{"compound": "tetragonal Al₈Mn₄Nd", "space_group": "I4/mmm", "method": "r²SCAN", "volume of the unit cell [Å³]": 412.1, "number of atoms in the cell": 26}